Calculated properties

| formula | space group | theory | mean distance from Co to its 10 nearest neighbours [Å] |
|---|---|---|---|
| Ga₃Co₂Mg₂ | C2/m, No. 12 | r²SCAN | 2.578 |